Computed values

With r2SCAN+rVV10 with HSE06 band edges, we obtain for a Cu monovacancy in AgCuZnSnSe4 (space group #82) an ε(0/-) − E_v of 0.03 eV and an E_c − ε(0/-) of 0.76 eV.

With r2SCAN+rVV10 with HSE06 band edges, we obtain for the trigonal Ba3MgNb2O9(10-12)/hexagonal AgCoO2(10-10) heterojunction a valence band lineup (Ba3MgNb2O9 measured from AgCoO2) of -1.28 eV and a conduction band lineup (Ba3MgNb2O9 measured from AgCoO2) of 0.18 eV.

Calculations on K2Hg(SeO3)2 (space group #166) with r2SCAN yield an average QTAIM charge of K of 0.88 e, an average QTAIM charge of Hg of 1.12 e, an average QTAIM charge of Se of 1.96 e and an average QTAIM charge of O of -1.13 e.

With r2SCAN, we obtain for Pt3GaSi2 (space group #11) an ε″ (interband, 0.5 eV) of 53, an ε″ (interband, 0.75 eV) of 49, an ε″ (interband, 1 eV) of 40, an ε″ (interband, 1.25 eV) of 27, an ε″ (interband, 1.5 eV) of 21 and an ε″ (interband, 2 eV) of 19.

Calculations on Bi2GeSe5 (space group #14) with r2SCAN+rVV10 yield a V/N of 29.8 Å^3/atom.

With HSE06, we obtain for Ba2YZrO6 (space group C2/m) a theoretical band gap in one spin channel of 5.85 eV.

Calculations on calcite-type ScBO3 (space group R-3c) with r2SCAN yield a mean Sc Bader volume of 8.4 Å3, a mean B Bader volume of 1.5 Å3 and a mean O Bader volume of 13.4 Å3.

With r2SCAN, we obtain for BiVO4 (space group Pnna) a nearest-neighbour V–O distance of 1.67 Å and a nearest-neighbour Bi–O distance of 2.15 Å.

With time-dependent r2SCAN, we obtain for Sc2AlB6 (space group #55) a main EELS peak energy (TDDFT) of 21.5 eV.

With r2SCAN+rVV10, we obtain for Sn4SiTe6 (space group #9) a tin 5s occupation number per atom of 1.9, an occupied Sn 5s band center relative to the valence band maximum of -6.28 eV, a tin 5p occupation number per atom of 2.0, a silicon 3p occupation number per atom of 2.5, a tellurium 5s occupation number per atom of 1.8 and an occupied Te 5s band center relative to the valence band maximum of -11.25 eV.

With r2SCAN+rVV10 with HSE06 band edges, we obtain for a Te-on-Zn antisite defect in Zn3Te2Se (space group #9) (4a (0.03, 0.42, 0.02), allowed μ_i giving the lowest defect ΔH_f) a formation energy in the +2 charge state with the Fermi level at the valence band maximum of 1.28 eV, a formation energy in the +1 charge state with the Fermi level at the valence band maximum of 1.47 eV, a formation energy in the 0 charge state with the Fermi level at the valence band maximum of 2.23 eV, a formation energy in the -1 charge state with the Fermi level at the valence band maximum of 3.55 eV and a formation energy in the -2 charge state with the Fermi level at the valence band maximum of 5.21 eV.

With HSE06 with spin–orbit coupling, we obtain for free holes in CaAl2Sb2O7 (space group #155) a maximum power factor divided by relaxation time at room temperature of 5.7 ×10¹⁰ W/(m K² s), a maximum power factor divided by relaxation time at 600 K of 13 ×10¹⁰ W/(m K² s) and a maximum power factor divided by relaxation time at 900 K of 19 ×10¹⁰ W/(m K² s).

Calculations on interstitial Se in 2H-MoSe2 (at the chemical potential limit most favorable to the defect) with r2SCAN+rVV10 with HSE06 band edges (remark: further charges may be stable) yield a formation energy (E_F = E_g/2) of 3.63 eV.

With r2SCAN, we obtain for the Ba 3d XPS peak of BaGeO3 (space group #19) (reference: barium, in space group 229) a core-level-to-VBM binding energy difference of 777.90 eV, a XPS binding energy shift of -2.60 eV, an initial-state BE shift of -4.87 eV and a final-state screening contribution to the chemical shift of 2.27 eV.

With r2SCAN+rVV10, we obtain for hexagonal LaSeF(10-14) on a tetragonal Cu2CdSiTe4(001) substrate a W_sep of 0.491 J/m2, a minimum distance across the interface d_min of 2.31 Å and an interface dipole of -0.243 eV.

Calculations on Mn2NiAuN (space group #123) with r2SCAN yield a nitrogen 2p occupation number per atom of 4.4 and a normalized first moment of the occupied N 2p projected density of states about E_F of -6.00 eV.